SrSb3 (#12) by r2SCAN+SOC => density of states within about 0.2 eV of the Fermi level 0.065 states/eV per atom
Zr2BTe (#166) by HSE06 => density of states within about 0.2 eV of the Fermi level 0.344 states/eV per atom, mean Fermi velocity 6.191 10⁵ m/s
Ir3PtCu (#160), under an applied pressure of 2.5 GPa by r2SCAN => density of states within about 0.2 eV of the Fermi level 1.088 states/eV per atom
Ca2Pt3Sb (#166) by PBEsol+SOC => density of states within about 0.2 eV of the Fermi level 0.441 states/eV per atom